At the r²SCAN level, Y2Pt4CuAl3 intermetallic in P-4m2 (remark: metallic, and in good metals electrons carry most of the heat) shows a Pugh's ratio B/G of 3.50, a compressional wave velocity of 4.37 km/s, a shear wave velocity of 1.99 km/s, a Debye-averaged speed of sound of 2.24 km/s, a θD of 255 K and a κ_min of 0.68 W/m-K.
At the r²SCAN level, CaNi4Ir intermetallic in Cmmm (remark: metallic, and in good metals electrons carry most of the heat) shows a Pugh's ratio B/G of 1.95, a compressional wave velocity of 5.16 km/s, a shear wave velocity of 2.85 km/s, a Debye-averaged speed of sound of 3.17 km/s, a θD of 391 K and a κ_min of 1.0 W/m-K.
At the r²SCAN level, SrRhIrP2 in P3221 shows a Pugh's ratio B/G of 2.38, a compressional wave velocity of 5.16 km/s, a shear wave velocity of 2.68 km/s, a Debye-averaged speed of sound of 3.00 km/s, a θD of 337 K and a κ_min of 0.84 W/m-K.
At the r²SCAN+rVV10 level, AgCuCdGeSe4 in I-4 shows a Pugh's ratio B/G of 3.41, a compressional wave velocity of 3.87 km/s, a shear wave velocity of 1.78 km/s, a Debye-averaged speed of sound of 2.00 km/s, a θD of 206 K and a κ_min of 0.49 W/m-K.